monoclinic ordered Mg₀.₂₅Zn₀.₇₅Se (#9) by PET-OMAD-S (machine-learned potential) => shear modulus (Hill average) 22.32 GPa, Young's modulus (Hill average) 59.20 GPa, highest zone-centre vibration of the computed cell 300.9 cm⁻¹, energy relative to the Cm order with 42% unlike pairs -1.337 meV/atom, Poisson's ratio (Hill average) 0.326, longitudinal speed of sound in a polycrystal 4.254 km/s
orthorhombic CMn₃Si (#63), j: 0.72, double counting: fixed, bands: r2scan, kelvin: 600 by r2SCAN+DMFT at 600 K with J = 0.72 eV and a fixed double counting => magnetic ions' share of the states at the poorer edge of the gap by DMFT, taken as 0 if there is no gap or a wide band sets it 0.00 %